Simulation summary

Within DFT-r2SCAN, Mo3C2 (Pnnm) is found to have a spread of SC gap Δ(k) over the FS, r2SCAN of 26 %, a clean-limit coherence length (r2SCAN) of 24 nm, a defect-free London length λL with the r2SCAN functional of 69 nm, a λ⟨ω²⟩ (r2SCAN) of 934 meV² and an Allen-Dynes logarithmic average frequency ωln calculated with the r2SCAN functional of 22.8 meV.